intermetallic LiCu2Zn2Al7 (space group P4/mmm), spin-orbit: if heavy by DFT (r2SCAN) => ρph(300 K) along the most conductive axis 6.16 uOhm cm, ratio of the largest to the smallest principal resistivity 2.58, ρph(77 K) from Ziman's formula (r2SCAN, with any SOC correction) 1.08 uOhm cm, (1/ρ)(dρ/dT) of the phonon-limited resistivity at 300 K in r2SCAN with any SOC correction 0.378 % per K, Drude relaxation time at 300 K (r2SCAN, with any spin-orbit correction) 10.1 fs, r²SCAN intraband plasma frequency with spin-orbit coupling correction, if any 7.91 eV